## PrNiGe₂ [Cmcm, No. 63]
DFT-r2SCAN results
a-axis plasma energy: 4.8 eV
b-axis plasma energy: 3.6 eV
plasma energy along the c axis: 4.9 eV

## Cu₂Au₆Ge [C2/m, No. 12]
DFT-r2SCAN results
ε2^inter(3 eV): 9.0
ε2^inter(5 eV): 5.5

## Ir₅AuZn₆ [Immm, No. 71]
DFT-r2SCAN results
Fermi-level DOS projected onto Ir 5d orbitals (per eV per Ir atom): 0.55
Fermi-level DOS projected onto Au 5d orbitals (per eV per Au atom): 0.11
Fermi-level DOS projected onto Zn 3d orbitals (per eV per Zn atom): 0.020

## Y₄Mg₃Co [P4/mmm, No. 123]
r2SCAN with spin–orbit coupling results
Co orbital moment for magnetization along the c axis: 0.056 μ_B
mL(Co) with spins along the a direction: 0.057 μ_B

## NaCdAsO₄ [Pnma, No. 62]
DFT-r2SCAN results
Froehlich coupling parameter of the electron polaron: 1.88
polaron binding energy E_pol (electron): 100 meV
polaron-renormalized electron effective mass: 0.52 m₀
valence-band Fröhlich constant: 5.79
mean energy of the longitudinal polar phonons: 52 meV

## Ba3Te2 [R-3m]
r2SCAN+rVV10 results
number of electrons per f.u. not assigned to any atom: 0.23

## Ag₂CdZrS₄ [I-42m, No. 121], (100) in-plane biaxial strain of -0.5%
DFT-r2SCAN results
min. optical phonon freq. at Γ (imag. as negative): 36.07 cm⁻¹

## HfCoPdZn [F-43m, No. 216]
DFT-r2SCAN results
ε2^inter(3 eV): 9.7
ε2^inter(5 eV): 10

## Pt₂Bi₃Sb [P2₁, No. 4]
DFT-r2SCAN results
G: 40 GPa
Young's modulus E: 107 GPa

## AgTeOF₃ [P4₂/n, No. 86]
DFT-r2SCAN results
bulk elastic modulus: 41 GPa

## LaCo₂Al₉ [I4₁/amd, No. 141]
DFT-r2SCAN results
E_form of the lowest-energy stoichiometric antisite pair: 0.87 eV

## MgZn₂As₂ [P-3m1, No. 164], temperature: 300
Boltzmann equation in r2SCAN results
BTE-calculated mean phonon thermal conductivity κph at 300 K using the r²SCAN functional: 2.53 W/mK
lattice contribution to the thermal conductivity along the least conducting axis at 300 K, calculated by solving the BTE with the r²SCAN functional: 1.84 W/mK
ratio of largest to smallest principal lattice thermal conductivity at 300 K from the phonon Boltzmann equation at the r²SCAN level: 1.56
mean phonon Γ/ω at 300 K (r2SCAN BTE): 5.67 %
ratio of coherence conductivity κc to total lattice thermal conductivity κL at 300 K (BTE with the r2SCAN functional): 11.11 %

## C₄H₆N₄O [P2₁/c, No. 14]
r2SCAN+rVV10 results
avg. Bader vol. (C): 8.9 Å3
avg. Bader vol. (H): 2.6 Å3
avg. Bader vol. (O): 14.8 Å3
avg. Bader vol. (N): 17.8 Å3

## K2HfTe3O12 [R-3m]
DFT-r2SCAN results
calculated minimum direct band gap with spin-orbit coupling: 2.90 eV

## FeTc₃O₁₂ [R3c, No. 161]
DFT-r2SCAN results
principal EFG component Vzz at the Fe site: -0.80 ×10²¹ V/m²
asymmetry parameter η of the Fe EFG tensor: 0.00
principal EFG component Vzz at the Tc site: -3.77 ×10²¹ V/m²
asymmetry parameter η of the Tc EFG tensor: 0.32
modulus of the technetium nuclear quadrupole coupling e²Qq/h: 11.8 MHz
max. NQR freq. (Tc): 1.95 MHz

## ordered Mg₀.₅Hg₀.₅Se [R3m, No. 160]
DD-PBE0+SOC results
calculated band gap: 0.94 eV